Computed values

LDA gives Ga7N6As [R3m] a unit cell volume (hexagonal axes, 42 atoms) of 522.2 Å³.

r²SCAN predicts that Cs₂SrZn₂Se₄ [C2/m] has a unit cell volume of 566.1 Å³, a number of atoms in the cell of 18 and a volume per atom of 31.45 Å³.